First-principles data

RbZnBiF6 [P312] by PBEsol => second-order elastic constant C33 24.24 GPa, second-order elastic constant C44 10.33 GPa, Hill-averaged Poisson ratio 0.344, longitudinal sound speed in the polycrystalline material 2.941 km/s, polycrystalline transverse sound velocity 1.435 km/s, elastic-constant Debye temperature T_D 179.2 K
ordered MgS0.5Te0.5 [I-42d] by PBEsol => second-order elastic constant C33 56.17 GPa, second-order elastic constant C44 22.01 GPa, Hill-averaged Poisson ratio 0.359, longitudinal sound speed in the polycrystalline material 4.556 km/s, polycrystalline transverse sound velocity 2.139 km/s, elastic-constant Debye temperature T_D 237.8 K
Al6P2AsSb3 [P3m1] by PBEsol => second-order elastic constant C33 129.0 GPa, second-order elastic constant C44 29.40 GPa, Hill-averaged Poisson ratio 0.274, Vickers hardness (empirical model) 5.177 GPa, longitudinal sound speed in the polycrystalline material 5.474 km/s, polycrystalline transverse sound velocity 3.055 km/s
LaRu4Sb12 [Im-3] by BLYP => second-order elastic constant C33 154 GPa, second-order elastic constant C44 35.3 GPa, second-order elastic constant C66 35.3 GPa
Mo2RhC [P63/mmc] by PBEsol => second-order elastic constant C33 475.4 GPa, second-order elastic constant C44 103.4 GPa, Hill-averaged Poisson ratio 0.314, longitudinal sound speed in the polycrystalline material 6.613 km/s, polycrystalline transverse sound velocity 3.442 km/s, elastic-constant Debye temperature T_D 491.3 K
NaCrSi2O6 [C2/c] by r²SCAN+U => second-order elastic constant C33 305 GPa, second-order elastic constant C44 75.1 GPa, second-order elastic constant C66 103 GPa
beta-HfB2O5 by LDA => second-order elastic constant C33 469 GPa, second-order elastic constant C44 159 GPa, second-order elastic constant C66 144 GPa
SrCuBiF [P4/nmm] by PBEsol => second-order elastic constant C33 67.51 GPa, second-order elastic constant C44 31.26 GPa, Hill-averaged Poisson ratio 0.328, longitudinal sound speed in the polycrystalline material 3.293 km/s, polycrystalline transverse sound velocity 1.668 km/s, elastic-constant Debye temperature T_D 201.2 K